DFT results

Formula  Space group  Method  ε_inf  Ionic permittivity  Optical refractive index  Refractive index anisotropy (Δn)  Below-gap reflectance  Electronic contribution to the polarizability [Å³ per formula unit]
Co2SrF6  P-31m  r2SCAN+U and HSE06  2.15  4.28  1.47  0.034  0.036  8.54